crystal; symmetry; case; theory; remark; result
tetragonal Cs4AgCd3F12; I4/mmm, tetragonal; -; r2SCAN meta-GGA; -; formation enthalpy -2.55 eV/atom
monoclinic Pd5Au7; C2/m, monoclinic; -; r2SCAN meta-GGA; -; "average volume of palladium atoms by Bader partitioning 15.4 Å³; average volume of gold atoms by Bader partitioning 17.2 Å³"
LaPt2Al3; P6/mmm; -; PET-OMAD-S (machine-learned potential); -; "Voigt–Reuss–Hill shear modulus 54.09 GPa; E_VRH 140.5 GPa; elastic stiffness c11 169.8 GPa; elastic stiffness c12 65.45 GPa; elastic stiffness c13 89.85 GPa; elastic stiffness c33 244.4 GPa"
diamond cubic silicon; -; Al–In complex (Al_Si–In_Si); r2SCAN meta-GGA; -; E_b for (Al_Si–In_Si)²⁻ from Al_Si⁻ + In_Si⁻ (positive means attraction) -0.70 eV
zincblende zinc telluride; -; Al–vacancy complex (Al_Zn–V_Te); HSE06 hybrid DFT; Al_Zn–v_Te can rearrange into a lower defect; "M_tot (q = +3) 0 Bohr magnetons; M_tot (q = +1) 0 Bohr magnetons"
cubic CuNiCr4Se8; F-43m, cubic; neutral vacancy on the Cr sublattice (V_Cr), Cr-rich chemical potentials; r2SCAN meta-GGA; -; formation energy without structural relaxation 3.93 eV
ScHf2As; Cmcm; -; DFT-LDA; -; electronic DOS in a window of about ±0.2 eV centered on the Fermi energy 0.934 states/eV per atom
orthorhombic Ni5Sn3; Cmmm, orthorhombic; -; r2SCAN meta-GGA; -; "a 6.666 Å; b 8.173 Å; lattice parameter c 4.133 Å; ρ 9.582 g/cc; avg. NN distance r_NN 2.562 Å; Sn–neighbour distance averaged over the 12 closest atoms 2.761 Å"
L21 Co2CrGa; -; -; DFT (PBEsol); -; "EPC constant λ for minority-spin electrons 0.021; transport EPC parameter in the minority spin channel 0.021"
orthorhombic TlSrI3; Cmcm, orthorhombic; -; r2SCAN+rVV10; -; "V_zz at the Tl nucleus 6.25 ×10²¹ V/m²; (V_xx − V_yy)/V_zz at the Tl site 0.43; V_zz at the Sr nucleus 0.94 ×10²¹ V/m²; (V_xx − V_yy)/V_zz at the Sr site 0.27; magnitude of C_Q(Sr) 6.92 MHz; highest pure quadrupole resonance frequency of strontium 1.15 MHz"
InGa3S2Te4; P1; -; r2SCAN meta-GGA; -; "⟨ε_∞⟩ 7.435; directionally averaged long-wavelength refractive index 2.727"
tetragonal MgLa2; I4/mmm, tetragonal; P = 3 GPa; PET-MAD-S 1.6 (machine-learned potential); -; atomic volume 29.9 Å³ per atom
AgAuZn4; C2/m; -; r2SCAN meta-GGA; -; resistivity–mean free path product along the worst axis 14.6 ×10⁻¹⁶ Ω m²
Ba2MgIn4Sn3; P-4m2; -; r2SCAN meta-GGA; -; N(E_F) with SOC 0.36 per eV per atom
tetragonal V3Mo5; P4/mmm, tetragonal; (001)-plane biaxial strain: -1.5%; DFT-LDA; -; calculated electronic band gap 0.00 eV
triclinic Na2LiMnBr6; P1, triclinic; -; r2SCAN+U+rVV10; -; formation enthalpy -1.38 eV/atom